Simulation summary

[HSE06] cubic Ti3Sn (space group Pm-3m), Pb on the Ti site (Pb_Ti), sublattice concentration 1/24: ΔE_sub = 0.72 eV
[r2SCAN] orthorhombic FeB (space group Cmcm), Li on the Fe site (Li_Fe), sublattice concentration 1/12: ΔE_sub = 0.65 eV
[OFR2] hexagonal YSi2 (space group P6/mmm), Zn on the Si site (Zn_Si), sublattice concentration 1/16: ΔE_sub = -0.80 eV
[MACE-MPA-0 (machine-learned potential)] La2Au4Ga3Al (space group C222), Ag substituting for Au (site 2 of 3), 1 in 12: ΔE_sub = 0.58 eV
[MACE-MPA-0 (machine-learned potential)] Fe2CoGe (space group F-43m), Ru substituting for Ge, 1 in 8: ΔE_sub = 1.27 eV
[PET-MAD-S 1.6 (machine-learned potential)] β-PdCu, Bi on the Pd site (Bi_Pd), sublattice concentration 1/16: ΔE_sub = 0.88 eV
[vdW-DF2] rhombohedral Li2NiO6I (space group R3), Co on the Ni site (Co_Ni), sublattice concentration 1/4 (remark: doubtful: it includes the strain energy of another functional's geometry): ΔE_sub = -1.05 eV
[PET-OMat-S (machine-learned potential)] rhombohedral HfSeH2 (space group R3m), Sb on the Se site (Sb_Se), sublattice concentration 1/16: ΔE_sub = 2.31 eV
[WC] In5Al3P7Sb (space group Pm), As substituting for P (site 7 of 7), 1 in 14 (remark: doubtful: it includes the strain energy of another functional's geometry): ΔE_sub = 0.11 eV
[optB88-vdW] TaOCl2Br (space group C2/m), Se substituting for Cl (2-fold site), 1 in 12 (remark: doubtful: it includes the strain energy of another functional's geometry): ΔE_sub = 2.56 eV
[PBEsol] hexagonal CaAuP (space group P6_3/mmc), Sn on the P site (Sn_P), sublattice concentration 1/8 (remark: doubtful): ΔE_sub = 1.09 eV
[AM05] monoclinic Mg2Sn2GeO8 (space group C2/m), Ga on the Sn site (Ga_Sn), sublattice concentration 1/4 (remark: doubtful: it includes the strain energy of another functional's geometry): ΔE_sub = 1.38 eV